Calculated properties

We ran PET-OMAD-S+D3(BJ) (machine-learned potential) on Ag2HgCl2Br2 (space group C2) and found that its cell volume V is 367.0 Å³ and its number of atoms in the cell is 14.